{"compound": "strontium uranium zinc oxide (Sr2UZnO6)", "space_group": "Fm-3m", "method": "SevenNet-l3i5 (machine-learned potential)", "volume of the unit cell [Å³]": 576.4, "number of atoms in the cell": 40}
{"compound": "KTaAs2", "space_group": "I-42d", "method": "r2SCAN+SOC", "volume of the unit cell (16 atoms) [Å³]": 538.1}
{"compound": "molybdenum aluminum gallium antimonide (Mo3AlGa2Sb3)", "space_group": "Fmm2", "method": "PBEsol", "volume of the unit cell [Å³]": 608.3, "number of atoms in the cell": 36, "volume per atom [Å³]": 16.90}
{"compound": "Tl2PaCl7", "space_group": "C2/c", "method": "r2SCAN+rVV10", "volume of the unit cell [Å³]": 1091, "number of formula units Z": 4}
{"compound": "B2 ScCu", "method": "PBE0", "volume of the unit cell (2 atoms) [Å³]": 34.74}
{"compound": "PNbO4", "space_group": "C2/c", "method": "PBEsol", "volume of the unit cell (24 atoms) [Å³]": 319.8, "volume per atom [Å³]": 13.33}
{"compound": "titanium niobium carbide (Ti2Nb2C3)", "space_group": "I4/mmm", "method": "vdW-DF-cx", "volume of the unit cell [Å³]": 169.9, "number of atoms in the cell": 14}
{"compound": "cesium copper manganese chloride (Cs2CuMnCl6)", "space_group": "I4/mmm", "method": "r2SCANh", "volume of the unit cell [Å³]": 528.6, "number of atoms in the cell": 20, "volume per atom [Å³]": 26.43}
{"compound": "C49 zirconium disilicide", "method": "r2SCAN+rVV10", "volume of the unit cell [Å³]": 199.7, "number of formula units Z": 4}
{"compound": "zinc-blende AlP", "space_group": "F-43m", "method": "PET-OMat-S (machine-learned potential)", "volume of the unit cell [Å³]": 167.1, "number of formula units Z": 4}
{"compound": "NaCl-type magnesium telluride", "method": "PBEsol", "volume of the unit cell [Å³]": 209.6, "number of formula units Z": 4}
{"compound": "intermetallic W5AuBi", "space_group": "P3m1", "method": "r2SCAN", "volume of the unit cell (Z = 11) [Å³]": 1453, "volume per atom [Å³]": 18.87}